As measured, Si (Fd-3m) has a smallest direct gap of 3.35 eV (diamond structure, at Gamma point) and a density of 2.33 g/cm³ (diamond type). At the HSE06 hybrid DFT level, diamond cubic Si (space group Fd-3m) shows a computed direct band gap of 3.31 eV, a density ρ of 2.32 g/cm³ and a formation energy with respect to competing phases of 0 meV per atom.
According to HSE06 hybrid DFT, thallium niobium vanadium oxide (TlNbV2O8) (space group Pnma) has a computed direct band gap of 3.62 eV, a computed E_g^SOC of 3.62 eV and a computed minimum direct band gap with spin-orbit coupling of 3.62 eV.
At the HSE06 hybrid DFT level, Ga2As2Te5 (space group P-3m1) shows a computed direct band gap of 0.65 eV.
At the HSE06 hybrid DFT level, sodium sulfide (Na2S5) (space group Pnma) shows a computed direct band gap of 2.80 eV and a computed E_g^SOC of 2.80 eV.
According to HSE06 hybrid DFT, NaErP4O12 (space group P21/c) (remark: 4f levels left out) has a computed direct band gap of 7.69 eV.
According to r²SCAN+rVV10, ordered In0.75Ga0.25Se0.125S0.875 (space group R3m) has a computed direct band gap of 1.30 eV.
At the GW (G0W0 from r²SCAN) level, rubidium antimonide (RbSb2) (space group C2/m) shows a computed direct band gap of 1.51 eV, a Z_VBM of 0.75, a QP weight at the CBM of 0.77, a computed E_g^SOC of 1.11 eV and a computed minimum direct band gap with spin-orbit coupling of 1.47 eV.
According to HSE06 hybrid DFT, Na3CeY3Se8 (space group R-3m) has a computed direct band gap of 2.13 eV, a computed E_g^SOC of 1.85 eV and a computed minimum direct band gap with spin-orbit coupling of 1.95 eV.
According to HSE06 hybrid DFT, cesium rhenium fluoride (Cs3ReF8) (space group I4/mmm) has a computed direct band gap of 5.24 eV.
According to HSE06 hybrid DFT, LaCuSnTeSe2 (space group Cmcm) has a computed direct band gap of 1.66 eV, a computed E_g^SOC of 1.34 eV and a computed minimum direct band gap with spin-orbit coupling of 1.57 eV.
According to HSE06+D3, Bi4As2S3 (space group P-3m1) has a computed direct band gap of 0.95 eV, a computed E_g^SOC of 0.00 eV, a density ρ of 7.99 g/cm³ and a formation energy with respect to competing phases of 69 meV per atom.
At the HSE06 hybrid DFT level, cesium europium niobium bromide (Cs2EuNb6Br18) (space group R-3) shows a computed direct band gap of 1.28 eV.